Computed values

r²SCAN predicts that Na6AsPS8 (Pm) (+2% uniaxial strain along [001]) has a longest P–neighbour distance in the first coordination sphere of 2.049 Å and a mean transverse strain ε_trans of -0.796 %.